DFT results

1. BaCaMgWO6 in P1: DFT-r2SCAN volume of the unit cell (Z = 1) 125.4 Å³
2. tetragonal Pb2NCl in P-4m2, tetragonal: DFT (LDA) volume of the unit cell (Z = 1) 99.39 Å³
3. Mg3ZnIn2 in Amm2: DFT-r2SCAN volume of the unit cell 260.2 Å³, number of formula units Z 2
4. trigonal GaAlN2 in P3m1, trigonal: LAK volume of the unit cell 44.58 Å³, number of formula units Z 1
5. BaSrZn2Ge2 in P-3m1: DFT-PBEsol volume of the unit cell 150.9 Å³, number of formula units Z 1
6. Be2CdHgSe4 in I-4: r2SCAN0 volume of the unit cell 351.7 Å³, number of formula units Z 2
7. monoclinic Hf2AlGe in P21/m, monoclinic: DFT-r2SCAN volume of the unit cell 147.8 Å³, number of formula units Z 2
8. CsPa3O2N4 in P-3m1: r2SCAN+rVV10 volume of the unit cell 160.3 Å³, number of atoms in the cell 10, volume per atom 16.03 Å³
9. triclinic Cu8MgCd15In7BS32 in P1, triclinic: r2SCANh volume of the unit cell (Z = 1) 1445 Å³
10. tetragonal LuAgTe2 in I41/amd, tetragonal: r2SCAN+rVV10 volume of the unit cell 446.4 Å³, number of formula units Z 4
11. tetragonal Ba2Zn2As2O in I4/mmm, tetragonal: DFT-PBEsol volume of the unit cell (14 atoms) 317.0 Å³
12. orthorhombic ZrV2TaSi8 in C222, orthorhombic: DFT-r2SCAN volume of the unit cell (Z = 2) 338.5 Å³, volume per atom 14.11 Å³